CaGa2 (P63/mmc), electrons; HSE06 + spin-orbit coupling; highest power factor over relaxation time (300 K) 4.6 ×10¹⁰ W/(m K² s); highest power factor over relaxation time (600 K) 17 ×10¹⁰ W/(m K² s); highest power factor over relaxation time (900 K) 35 ×10¹⁰ W/(m K² s)
LaAl3O6 (C2/c), (110) surface, ending in 2 O over Al, from the bulk band edges; r2SCAN; surface electron affinity 2.84 eV
monoclinic Ca2Zr3O8 (C2/m), (100) facet, 10.5 Å film; r2SCAN; mean distance to the nearest neighbour 2.106 Å; distance between the film's outermost nuclei 9.063 Å; shortest distance between two atoms 2.060 Å
tetragonal Ho5Ni2Bi (I4/mcm); r2SCAN; density 9.88 g/cm³; energy above competing phases 17 meV/atom; states at Fermi level 0.79 per eV per atom
monoclinic CaS3O10 (P21/c), hole-type charge carriers; HSE06 + spin-orbit coupling (remark: The holes are so heavy that they may hop rather than move in bands, which the calculation assumes); Seebeck coefficient at 600 K (doping 1e+18 per cm³) 756 μV/K; Seebeck coefficient at 600 K (doping 1e+19 per cm³) 557 μV/K; Seebeck coefficient at 600 K (doping 1e+20 per cm³) 359 μV/K; Seebeck coefficient at 600 K (doping 1e+21 per cm³) 157 μV/K
anhydrite (calcium sulphate) (Cmcm), +0.8% uniaxial strain along [100]; PBEsol; energy relative to the unstrained cell 0.282 meV/atom; uniaxial stress, positive in tension 0.885 GPa
orthorhombic Mo2MnB2 (Immm); r2SCAN; magnetisation 0.49 T; spin polarisation at Fermi level -8 %
rhombohedral Mg2Co3Ge (R-3m); r2SCAN + spin-orbit coupling; orbital moments (spins along c, Co) 0.085 μB; orbital moments (spins along a, Co) 0.062 μB